r2SCAN with HSE06 band edges gives a vacancy on the nitrogen sublattice in rocksalt YN (space group Fm-3m) (remark: further charges may be stable; Its formation energy is below zero at every Fermi level, so either the crystal takes up this defect in bulk, or a competing phase that would limit it isn't listed) a number of unpaired electrons in the +2 charge state of 1.
r2SCAN with HSE06 band edges predicts that interstitial Mn in AgMnO4 (space group P21/c) has a number of unpaired electrons in the 0 charge state of 5.
r2SCAN with HSE06 band edges predicts that a nitrogen dopant on a germanium site in GeSi3 (space group P-4m2) has a number of unpaired electrons in the +1 charge state of 0.00, a number of unpaired electrons in the 0 charge state of 1 and a number of unpaired electrons in the -1 charge state of 0.00.
r2SCAN with HSE06 band edges predicts that antisite palladium on the cadmium sublattice in cadmium palladium fluoride (CdPdF6) (space group R-3) (remark: further charges may be stable) has a number of unpaired electrons in the +2 charge state of 0.00, a number of unpaired electrons in the +1 charge state of 1 and a number of unpaired electrons in the 0 charge state of 2.
r2SCAN with HSE06 band edges gives a nitrogen dopant on an oxygen site in AgPO3 (space group P21/c) (site 4e at 0.43 0.63 0.29) (remark: further charges may be stable) a number of unpaired electrons in the 0 charge state of 1 and a number of unpaired electrons in the -1 charge state of 0.00.
r2SCAN with HSE06 band edges predicts that O vacancy in TeO3 (space group R-3c) has a number of unpaired electrons in the +2 charge state of 0.00, a number of unpaired electrons in the +1 charge state of 1, a number of unpaired electrons in the 0 charge state of 0.00 and a number of unpaired electrons in the -1 charge state of 1.
r2SCAN+rVV10 with HSE06 band edges gives Mg vacancy in MgCd4Te5 (space group I-4m2) (remark: further charges may be stable) a number of unpaired electrons in the +2 charge state of 0.00, a number of unpaired electrons in the 0 charge state of 0.00, a number of unpaired electrons in the -1 charge state of 1 and a number of unpaired electrons in the -2 charge state of 0.00.
r2SCAN with HSE06 band edges gives hydrogen at an interstitial site in CaC2O4 (space group Pmna) a number of unpaired electrons in the +1 charge state of 0.00, a number of unpaired electrons in the 0 charge state of 1 and a number of unpaired electrons in the -1 charge state of 0.00.
r2SCAN+rVV10 with HSE06 band edges predicts that antisite silicon on the sulfur sublattice in Tl2SiS3 (space group P-1) (site 2i at 0.48 0.75 1.0) has a number of unpaired electrons in the +2 charge state of 0.00, a number of unpaired electrons in the 0 charge state of 0.00, a number of unpaired electrons in the -1 charge state of 1 and a number of unpaired electrons in the -2 charge state of 0.00.
r2SCAN with HSE06 band edges predicts that N on O's site in Sc2(SeO3)3 (space group P63/m) (site 6h at 0.13 0.51 0.25) has a number of unpaired electrons in the +1 charge state of 0.00, a number of unpaired electrons in the 0 charge state of 1 and a number of unpaired electrons in the -1 charge state of 0.00.
r2SCAN with HSE06 band edges gives O vacancy in Ca3Al2O6 (space group I4/mmm) (site 8g at 0 0.5 0.08) a number of unpaired electrons in the +2 charge state of 0.00, a number of unpaired electrons in the +1 charge state of 1, a number of unpaired electrons in the 0 charge state of 0.00, a number of unpaired electrons in the -1 charge state of 1 and a number of unpaired electrons in the -2 charge state of 0.00.
r2SCAN with HSE06 band edges predicts that a palladium dopant on a tantalum site in B-Ta2O5 has a number of unpaired electrons in the +2 charge state of 3, a number of unpaired electrons in the +1 charge state of 2, a number of unpaired electrons in the 0 charge state of 1, a number of unpaired electrons in the -1 charge state of 0.00, a number of unpaired electrons in the -2 charge state of 1 and a number of unpaired electrons in the -3 charge state of 2.
r2SCAN with HSE06 band edges gives N on O's site in orthorhombic-I ZrO2 (space group Pbca) (site 8c at 0.0 0.02 0.74) (remark: further charges may be stable) a number of unpaired electrons in the +3 charge state of 0.00, a number of unpaired electrons in the +2 charge state of 1 and a number of unpaired electrons in the -1 charge state of 0.00.
r2SCAN+rVV10 with HSE06 band edges predicts that a cobalt dopant on a cadmium site in cadmium beryllium telluride (CdBeTe2) (space group I-42d) has a number of unpaired electrons in the 0 charge state of 3 and a number of unpaired electrons in the -1 charge state of 2.
r2SCAN with HSE06 band edges predicts that N on Se's site in Cu2MgSiSe3S (space group Cm) (site 4b at 0.12 0.23 0.74) (remark: further charges may be stable) has a number of unpaired electrons in the 0 charge state of 1 and a number of unpaired electrons in the -1 charge state of 0.00.
r2SCAN with HSE06 band edges gives antisite tin on the phosphorus sublattice in chalcopyrite BeSnP2 a number of unpaired electrons in the +1 charge state of 0.00, a number of unpaired electrons in the 0 charge state of 1 and a number of unpaired electrons in the -1 charge state of 0.00.
r2SCAN with HSE06 band edges gives Sn on In's site in CuAuIn2S4 (space group Fmm2) a number of unpaired electrons in the +1 charge state of 0.00, a number of unpaired electrons in the 0 charge state of 1 and a number of unpaired electrons in the -1 charge state of 0.00.
r2SCAN with HSE06 band edges predicts that an antimony dopant on a germanium site in kesterite-type Ag2ZnGeSe4 has a number of unpaired electrons in the +1 charge state of 0.00, a number of unpaired electrons in the 0 charge state of 1 and a number of unpaired electrons in the -1 charge state of 0.00.
r2SCAN with HSE06 band edges predicts that a vacancy on the antimony sublattice in lapieite (CuNiSbS3) has a number of unpaired electrons in the +1 charge state of 0.00, a number of unpaired electrons in the -1 charge state of 0.00, a number of unpaired electrons in the -2 charge state of 1 and a number of unpaired electrons in the -3 charge state of 0.00.
r2SCAN with HSE06 band edges gives O on Te's site in skutterudite Co2Ge3Te3 (space group R-3) (site 18f at 0.05 0.6 0.6) (remark: further charges may be stable) a number of unpaired electrons in the 0 charge state of 0.00 and a number of unpaired electrons in the -1 charge state of 1.
r2SCAN+rVV10 with HSE06 band edges predicts that a chlorine dopant on an oxygen site in C10H6N2O4 (space group P-1) (site 2i at 0.29 0.43 0.92) has a number of unpaired electrons in the +1 charge state of 0.00 and a number of unpaired electrons in the 0 charge state of 1.
r2SCAN+rVV10 with HSE06 band edges gives a vacancy on the hydrogen sublattice in C21H14BrClN2 (space group P-1) (site 2i at 0.3 0.9 0.09) (remark: further charges may be stable) a number of unpaired electrons in the +1 charge state of 0.00, a number of unpaired electrons in the 0 charge state of 1 and a number of unpaired electrons in the -1 charge state of 0.00.
r2SCAN+rVV10 with HSE06 band edges gives a manganese dopant on a bismuth site in tetradymite-type Bi2Te2Se a number of unpaired electrons in the +1 charge state of 3, a number of unpaired electrons in the 0 charge state of 4 and a number of unpaired electrons in the -1 charge state of 5.
r2SCAN with HSE06 band edges gives a vacancy on the silver sublattice in Ag2VO2(AsO4) (space group P-1) (site 2i at 0.11 0.39 0.21) (remark: further charges may be stable) a number of unpaired electrons in the 0 charge state of 1 and a number of unpaired electrons in the -1 charge state of 0.00.